Calculated properties

compound; symmetry; system; functional; elastic Debye temperature [K]
Cu2SiTe3; Imm2; at 2 GPa; r2SCAN meta-GGA; 248.4